r2SCAN+rVV10 run on TlYSiS4 (P2_12_12_1) finished: volume of the unit cell (Z = 4) = 679.8 Å³, volume per atom = 24.28 Å³
BEEF-vdW run on Sc3Ag2In (P4/mmm) finished: cell volume = 128.6 Å³, number of formula units Z = 1
r²SCAN run on VCr5W2 (C2) finished: conventional cell volume (16 atoms) = 204.0 Å³
PBEsol run on Au5NiP (P4/mmm) finished: cell volume V = 115.3 Å³, number of atoms in the cell = 7
MACE-MPA-0 (machine-learned potential) run on CuFeNi4 (Pmmm) finished: unit cell volume = 67.60 Å³, number of formula units Z = 1, volume per atom = 11.27 Å³
r2SCAN+rVV10 run on ZrNb2O7 (P212121) finished: unit-cell volume = 407.2 Å³, number of formula units Z = 4
r²SCAN run on NaNdS2 (R-3m) finished: cell volume V (hexagonal axes) = 293.6 Å³, number of formula units Z = 3
r²SCAN run on Cs2MoO4 (Fddd) finished: conventional cell volume = 1397 Å³, number of formula units Z = 8, volume per atom = 24.94 Å³
r²SCAN run on o'-P2O5 finished: unit-cell volume = 328.4 Å³, number of formula units Z = 4
PBE run on ScGa2 (Imma) finished: conventional cell volume = 217.9 Å³, number of formula units Z = 4, volume per atom = 18.16 Å³
BEEF-vdW run on Ru2Ge (Pnma) finished: volume of the unit cell = 170.1 Å³, number of formula units Z = 4
r²SCAN run on CaPb2MgO6 (R3) finished: unit-cell volume (hexagonal axes, 30 atoms) = 396.3 Å³, volume per atom = 13.21 Å³
r2SCAN+rVV10 run on CmWO3N (Cc) finished: cell volume V = 318.2 Å³, number of atoms in the cell = 24
PW91 run on Nb (Im-3m) finished: cell volume V = 36.00 Å³, number of atoms in the cell = 2
LDA run on Bi3Sb5 (R3m) finished: unit-cell volume (hexagonal axes, 24 atoms) = 752.5 Å³, volume per atom = 31.35 Å³
PBEsol run on Pb4GeS3Se2 (I4mm) finished: unit cell volume = 514.3 Å³, number of formula units Z = 2
r2SCAN+rVV10 run on MgIn2S4 (P4_122) finished: unit cell volume = 616.8 Å³, number of atoms in the cell = 28
r²SCAN run on LiTl2IrO6 (P2_1/c) finished: volume of the conventional unit cell (20 atoms) = 238.2 Å³, volume per atom = 11.91 Å³
PBEsol run on KMg2Cd2P3 (R-3m) finished: unit cell volume (hexagonal axes) = 557.3 Å³, number of atoms in the cell = 24
r2SCAN+rVV10 run on ThGeSe (P2_1/m) finished: unit cell volume (Z = 2) = 145.0 Å³
r²SCAN run on Rb2SrP2O7 (C2/c) finished: unit cell volume = 780.0 Å³, number of atoms in the cell = 48
r2SCAN+rVV10 run on CsCd4P3 (P4/mmm) finished: cell volume V = 205.4 Å³, number of formula units Z = 1, volume per atom = 25.67 Å³
PET-OMAD-S (machine-learned potential) run on LaYNb2O8 (C2) finished: volume of the unit cell (24 atoms) = 311.2 Å³
PBE run on CrNb2O6 (P4_2/mnm) finished: volume of the conventional unit cell = 203.8 Å³, number of atoms in the cell = 18, volume per atom = 11.32 Å³